Calculated properties

Nb4Fe3KO12 (No. 204) by r²SCAN+U → density ρ 5.56 g/cc, D(E_F) 0.34 per eV per atom
CrAsS4 (No. 13) by GGA-PBE → density ρ 3.06 g/cc, signed distance to the hull of all other phases (positive above) 85 meV per atom, cohesive energy 3.53 eV/atom
Ac2TeI4 (No. 12) by r²SCAN → density ρ 6.20 g/cc, signed distance to the hull of all other phases (positive above) 28 meV per atom, cohesive energy 3.89 eV/atom
GeI2 (Pnma) by r²SCAN+rVV10 → density ρ 5.00 g/cc, signed distance to the hull of all other phases (positive above) 25 meV per atom, cohesive energy 2.61 eV/atom [experiment: GeI2 (P-3m1): cohesive energy 2.31 eV per atom (heats of formation)]
Th2Ag (I4/mcm) by GGA-PBE → density ρ 11.24 g/cc, signed distance to the hull of all other phases (positive above) 20 meV per atom, cohesive energy 5.11 eV/atom, D(E_F) 1.41 per eV per atom
Ir2BaB2 (No. 70) by GGA-PBE → density ρ 11.10 g/cc, cohesive energy 6.32 eV/atom, D(E_F) 0.24 per eV per atom
NbTa3B4S2 (No. 156) by r²SCAN+rVV10 → density ρ 9.51 g/cc, cohesive energy 7.23 eV/atom, D(E_F) 0.22 per eV per atom
Nb2Hf5Te4 (No. 107) by r²SCAN+rVV10 → density ρ 10.05 g/cc, signed distance to the hull of all other phases (positive above) 26 meV per atom, cohesive energy 5.79 eV/atom, D(E_F) 0.77 per eV per atom
Hg6Si3Se11 (No. 1) by r²SCAN → density ρ 6.41 g/cc, signed distance to the hull of all other phases (positive above) 43 meV per atom, cohesive energy 2.55 eV/atom
WLiRb2Cl6 (No. 187) by r²SCAN → density ρ 3.67 g/cc, signed distance to the hull of all other phases (positive above) 49 meV per atom, cohesive energy 3.60 eV/atom
Ti3Co2In3 (P-62m) by r²SCAN → density ρ 7.55 g/cc, signed distance to the hull of all other phases (positive above) 44 meV per atom, cohesive energy 4.12 eV/atom, D(E_F) 0.50 per eV per atom
Ce5Pa (I41/amd) by r²SCAN → density ρ 10.19 g/cc, signed distance to the hull of all other phases (positive above) 30 meV per atom, cohesive energy 4.34 eV/atom, D(E_F) 1.72 per eV per atom
BaSi3P2S4 (No. 15) by r²SCAN+rVV10 → density ρ 3.02 g/cc, signed distance to the hull of all other phases (positive above) 38 meV per atom, cohesive energy 4.54 eV/atom
Tl4HSCl3 (No. 160) by r²SCAN+rVV10 → density ρ 6.75 g/cc, signed distance to the hull of all other phases (positive above) 29 meV per atom, cohesive energy 2.97 eV/atom
Ga2NiSc (No. 63) by GGA-PBE → density ρ 6.42 g/cc, signed distance to the hull of all other phases (positive above) -46 meV per atom, cohesive energy 4.18 eV/atom, D(E_F) 0.41 per eV per atom
ThMn3Cu4O12 (No. 204) by r²SCAN → density ρ 7.01 g/cc, cohesive energy 4.93 eV/atom, D(E_F) 0.345 per eV per atom
SnCa2AsBr5 (No. 156) by r²SCAN+rVV10 → density ρ 3.88 g/cc, cohesive energy 3.68 eV/atom
YPt2Sn (Fm-3m) by GGA-PBEsol → density ρ 13.04 g/cc, mean NN distance 2.913 Å, unit cell dimension a 6.728 Å, average nearest-neighbor distance at the 8-coordinate Pt site 2.913 Å
Sb2TeSe2 (R3m) by r²SCAN+rVV10 → density ρ 6.05 g/cc, signed distance to the hull of all other phases (positive above) 9 meV per atom, cohesive energy 2.93 eV/atom
BiLaNa2O4 (No. 13) by r²SCAN → density ρ 6.14 g/cc, signed distance to the hull of all other phases (positive above) 57 meV per atom, cohesive energy 4.62 eV/atom
CPO2NF2 (I-4) by r²SCAN+D4 → density ρ 2.12 g/cc, signed distance to the hull of all other phases (positive above) 102 meV per atom
AlNaGe (No. 129) by r²SCAN+rVV10 → density ρ 3.26 g/cc, cohesive energy 3.23 eV/atom, D(E_F) 0.097 per eV per atom
Al3NiDy3Si2 (No. 189) by GGA-PBE → density ρ 6.68 g/cc, signed distance to the hull of all other phases (positive above) -22 meV per atom, D(E_F) 0.43 per eV per atom
orthorhombic SnTi3 by r²SCAN → density ρ 6.04 g/cc, signed distance to the hull of all other phases (positive above) -52 meV per atom, cohesive energy 4.67 eV/atom, D(E_F) 0.55 per eV per atom [experiment: SnTi3 (P63/mmc): density 6 g/cm³]
FeAgI4 (No. 121) by r²SCAN+rVV10 → density ρ 5.03 g/cc, cohesive energy 2.62 eV/atom
SnLi (No. 10) by r²SCAN+rVV10 → density ρ 5.15 g/cc, signed distance to the hull of all other phases (positive above) -22 meV per atom, cohesive energy 2.89 eV/atom, D(E_F) 0.26 per eV per atom
LaLi2As2 (No. 164) by GGA-PBE → density ρ 4.32 g/cc, signed distance to the hull of all other phases (positive above) 136 meV per atom, cohesive energy 3.58 eV/atom, D(E_F) 0.77 per eV per atom
Cu2YKP2 (No. 194) by HSE → density ρ 4.31 g/cc
BePt2Ti3 (No. 11) by r²SCAN+rVV10 → density ρ 9.97 g/cc, signed distance to the hull of all other phases (positive above) 76 meV per atom, cohesive energy 5.88 eV/atom, D(E_F) 0.70 per eV per atom
Zn2Mn2RbAs3 (No. 115) by r²SCAN+rVV10 → density ρ 5.18 g/cc, signed distance to the hull of all other phases (positive above) -6 meV per atom, cohesive energy 3.01 eV/atom
Fe3ZnO4 (No. 15) by r²SCAN+U → density ρ 6.07 g/cc, signed distance to the hull of all other phases (positive above) 42 meV per atom
Sn5Nb3Cs2Br (No. 164) by r²SCAN → density ρ 4.56 g/cc, signed distance to the hull of all other phases (positive above) 176 meV per atom, cohesive energy 3.86 eV/atom, D(E_F) 0.44 per eV per atom